Computed values

BaSr₅Mg₆ in Cmmm, orthorhombic
functional: r2SCAN
E_hull: 42 meV atom⁻¹
cohesive energy Ec: 1.82 eV atom⁻¹
N(EF): 0.87 per eV per atom
unrenormalized Sommerfeld coefficient γ0: 24.7 mJ/(mol K²)
crystal density: 2.64 g/cc

Sr₂CuAu₄Al₃ in P4̄m2, tetragonal
functional: r2SCAN
E_hull: 63 meV atom⁻¹
cohesive energy Ec: 3.80 eV atom⁻¹
N(EF): 0.47 per eV per atom
unrenormalized Sommerfeld coefficient γ0: 11.2 mJ/(mol K²)
crystal density: 8.74 g/cc
formation energy E_f calculated with spin–orbit coupling (SOC): -0.623 eV atom⁻¹

Sr5Pt2Ag2 in Cmce
functional: r2SCAN
E_hull: 38 meV atom⁻¹
cohesive energy Ec: 3.44 eV atom⁻¹
N(EF): 0.46 per eV per atom
unrenormalized Sommerfeld coefficient γ0: 9.81 mJ/(mol K²)
crystal density: 6.31 g/cc
formation energy E_f calculated with spin–orbit coupling (SOC): -0.512 eV atom⁻¹

In8Sb in I4/mmm
functional: r2SCAN
cohesive energy Ec: 2.39 eV atom⁻¹
N(EF): 0.46 per eV per atom
unrenormalized Sommerfeld coefficient γ0: 9.81 mJ/(mol K²)
crystal density: 7.13 g/cc
formation energy E_f calculated with spin–orbit coupling (SOC): 0.025 eV atom⁻¹

HfPdCo in I4mm, tetragonal
functional: PBEsol+DMFT
Sommerfeld coefficient: 43.77 mJ/(mol K²)

LaHfNi in P4/nmm, tetragonal
functional: PBEsol+DMFT
Sommerfeld coefficient: 5.646 mJ/(mol K²)

Hf₂NbC₂N in I4mm, tetragonal, at the lattice parameters of Hf₂ZrC₂N
functional: PBEsol+DMFT
Sommerfeld coefficient: 4.410 mJ/(mol K²)

RuF₂I₂ in Cmmm, orthorhombic
functional: PBEsol+DMFT
remark: not the ground state
Sommerfeld coefficient: 17.790 mJ/(mol K²)

Fe₂Sb₃ in R3̄c, rhombohedral, (101̄1) facet, 10.4 Å thick film
functional: PBEsol+DMFT
Sommerfeld coefficient: 46.415 mJ/(mol K²)

TiWP₂ in P3̄m1, trigonal
functional: r2SCAN
E_hull: 69 meV atom⁻¹
cohesive energy Ec: 5.67 eV atom⁻¹
N(EF): 0.41 per eV per atom
unrenormalized Sommerfeld coefficient γ0: 3.92 mJ/(mol K²)
crystal density: 8.28 g/cc
formation energy E_f calculated with spin–orbit coupling (SOC): -0.797 eV atom⁻¹

CaInAs in P4/nmm, tetragonal
functional: r2SCAN+rVV10
E_hull: 57 meV atom⁻¹
cohesive energy Ec: 3.52 eV atom⁻¹
N(EF): 0.28 per eV per atom
unrenormalized Sommerfeld coefficient γ0: 1.98 mJ/(mol K²)
crystal density: 4.75 g/cc

SrPdAgSb2 in P4/nmm
functional: r2SCAN
E_hull: 6 meV atom⁻¹
cohesive energy Ec: 3.46 eV atom⁻¹
N(EF): 0.33 per eV per atom
unrenormalized Sommerfeld coefficient γ0: 3.85 mJ/(mol K²)
crystal density: 7.35 g/cc
formation energy E_f calculated with spin–orbit coupling (SOC): -0.691 eV atom⁻¹

Cu₉Al₂Ge in P4/mmm, tetragonal
functional: r2SCAN
E_hull: 21 meV atom⁻¹
cohesive energy Ec: 3.96 eV atom⁻¹
N(EF): 0.27 per eV per atom
unrenormalized Sommerfeld coefficient γ0: 7.6 mJ/(mol K²)
crystal density: 7.95 g/cc

Y₂VCo₁₆ in R3m, rhombohedral
functional: r2SCAN
E_hull: 10 meV atom⁻¹
cohesive energy Ec: 4.73 eV atom⁻¹
N(EF): 0.91 per eV per atom
unrenormalized Sommerfeld coefficient γ0: 40.9 mJ/(mol K²)
crystal density: 8.06 g/cc

lacunar spinel GaTi₄S₈
functional: r2SCAN
E_hull: 0.0 meV atom⁻¹
cohesive energy Ec: 4.94 eV atom⁻¹
N(EF): 0.20 per eV per atom
unrenormalized Sommerfeld coefficient γ0: 6.2 mJ/(mol K²)
crystal density: 3.44 g/cc

Sc₃CoCu₂ in Cmmm, orthorhombic, (010) facet, 6.7 Å thick film
functional: PBEsol+DMFT
Sommerfeld coefficient: 10.308 mJ/(mol K²)